First-principles data

Within HSE06, MoCu2O4 [Fddd, No. 70] is found to have a high-frequency dielectric constant ε_∞ of 4.55, a refractive index n of 2.13, a birefringence of 0.021, a sub-bandgap reflectance of 0.131 and a clamped-ion polarisability of 13.3 Å³ per formula unit.

Within r2SCAN+rVV10, non-crystalline Hf19.7Si14.9O57.5N7.8 (remark: a learned potential made the glass) is found to have a specific mass of 6.57 g/cm3.

Within r2SCAN+rVV10 with HSE06 band edges, F on Se's site in TeSe [P1] (site 1a at 0.5 0.23 0.68) is found to have an emission bandwidth at room temperature for hole capture by a center of charge -1 of 0.21 eV.

Within r2SCAN, KF3 [P212121, No. 19] is found to have an electron effective mass m_n* (density of states) of 39 m_0, a N_c at room temperature of 6.1e+21 cm^-3, a CB1–CB2 separation of 0.00 eV, a hole effective mass of 17 m_0, a m_dh* of 11 m_0 and a valence-band effective DOS at room temperature of 9.7e+20 cm^-3.

Ru2N [I41/amd, No. 141] was studied in HSE06 (remark: doubtful: it includes the strain energy of another functional's geometry), where its heat of formation equals 0.56 eV per atom.

Pt7Cu deposited on InP (110) was studied in r2SCAN with HSE06 band edges (remark: this method failed its lab check), where its barrier height Φ_Bn equals 0.21 eV and its barrier height Φ_Bp equals 1.13 eV.

NiB2S4O16 [C2/c, No. 15] was studied in HSE06, where its high-frequency dielectric constant ε_∞ equals 2.46, its refractive index n equals 1.57, its birefringence equals 0.026, its sub-bandgap reflectance equals 0.049 and its clamped-ion polarisability equals 21.1 Å³ per formula unit.

A vacant zinc site in PtZnF6 [R-3, No. 148] was studied in r2SCAN with HSE06 band edges (remark: further charges may be stable), where its emission FWHM at room temperature for electron capture in charge state -1 equals 0.59 eV.

InPd5S [P4/mmm, No. 123] was studied in r2SCAN, where its plasma frequency equals 3.2 eV, its RMS Fermi speed equals 0.36 ×10⁶ m/s, its total DOS at the Fermi level (both spins) equals 0.47 per eV per atom, its λ_ep equals 0.35, its electron–phonon transport coupling constant λ_tr equals 0.39 and its phonon energy at 50% of the integrated transport EPC strength λ_tr equals 15 meV.

Within r2SCAN+rVV10, ordered Ba0.5Sr0.5As3 [Cm, No. 8] is found to have a bulk modulus B_0 of 44 GPa.

Pt2Pd2Fe [I4/mmm, No. 139] was studied in r2SCAN, where its absorption cross section per particle volume (C_abs/V) for a small sphere immersed in water, 400 to 700 nm equals 13 μm²/μm³ and its absorption cross section per particle volume (C_abs/V) for a small sphere immersed in water, 700 to 1350 nm equals 2.8 μm²/μm³.

PtRuY2C [P4/mmm, No. 123] was studied in HSE06, where its calculated energy band gap equals 0.00 eV.